DFT results

## Y3ScC2Te2 (P3m1)
r2SCAN results
Te 5p orbital occupancy per atom: 4.6
DOS-weighted average of E − EF over occupied Te 5p states: -3.13 eV

## AlCuTeSe (Cc, #9)
r2SCAN results
convex hull distance ΔE_hull: 16 meV atom⁻¹
atomization energy per atom: 3.64 eV atom⁻¹
D_calc: 5.06 g/cm³
formation energy with SOC: -0.566 eV atom⁻¹

## Pd₄Ti₃P₄ (Pm, #6)
r2SCAN results
C11: 193 GPa
C12: 116 GPa
C13: 111 GPa
C22: 229 GPa
C23: 133 GPa
C33: 293 GPa

## CuHf₂Si₃ (Pnma, #62)
r2SCAN results
cell volume per atom: 16 Å3/atom

## InTe₂ (Cmcm, #63)
r²SCAN+rVV10 results
ε2^inter(0.5 eV): 6.0
ε2^inter(0.75 eV): 18
ε2^inter(1 eV): 15
ε2^inter(1.25 eV): 16
ε2^inter(1.5 eV): 16
ε2^inter(2 eV): 22

## K2Pb2AsP (R3m)
SevenNet-l3i5 (machine-learned potential) results
frequency of the lowest Γ-point optical mode (negative values denote imaginary frequencies): 14.99 cm-1

## Zn₃RuY₄ (P4/mmm, #123)
r2SCAN results
principal component of the electric field gradient at the ruthenium site: 3.55 ×10²¹ V/m²
Ru-site field-gradient asymmetry parameter: 0.00
magnitude of the Ru quadrupole coupling constant: 39.5 MHz
highest Ru NQR frequency: 11.8 MHz

## CoLiRb₂Br₆ (P3̄m1, #164)
r²SCAN+U+rVV10 results
average volume of rubidium atoms by Bader partitioning: 28.8 Å3
average volume of lithium atoms by Bader partitioning: 3.6 Å3
average volume of cobalt atoms by Bader partitioning: 10.5 Å3
average volume of bromine atoms by Bader partitioning: 36.1 Å3

## GaLi₃Cs₂O₄ (Ibam, #72)
HSE06 results
calculated smallest direct gap: 5.54 eV
calculated energy gap including spin-orbit interaction: 5.51 eV

## a-Ge₇S₅₀Sb₃₃Se₁₀
r²SCAN+rVV10 results
remark: a learned potential made the glass
material density: 4.02 g/cm³

## Al₉Ir₂Y₃ (Immm, #71)
r2SCAN results
ρλ figure of merit along the worst transport axis: 39.2 ×10⁻¹⁶ Ω m²

## Cu₉Ni₃Y (C2/m, #12)
r2SCAN results
plasma energy: 4.19 eV
RMS Fermi velocity: 4.36 ×10⁵ m/s
ρ·λ: 12.9 ×10⁻¹⁶ Ω m²
ωp,min: 4.08 eV
maximum plasma energy ħω_p: 4.39 eV
ρ0λ along the best axis: 11.8 ×10⁻¹⁶ Ω m²

## Nb₂HfSe₆ (P3̄1m, #162)
SCAN+rVV10 results
density of states within about 0.2 eV of the Fermi energy: 0.503 states/eV per atom

## LiPbP3O9 (P-1)
r2SCAN results
Fröhlich α (electrons): 5.92
Fröhlich electron-phonon coupling parameter for holes: 7.79
average LO phonon energy: 48 meV

## AuRb₂F₆ (C2/m, #12)
r2SCAN results
mean atoms-in-molecules (AIM) charge on Rb: 0.92 e
mean atoms-in-molecules (AIM) charge on Au: 1.86 e
mean atoms-in-molecules (AIM) charge on F: -0.62 e

## Ge₃Si₂O₂₅P₆ (P3̄1c, #163)
r2SCAN results
remark: without LO-TO splitting
highest Γ-point phonon frequency: 1299 cm-1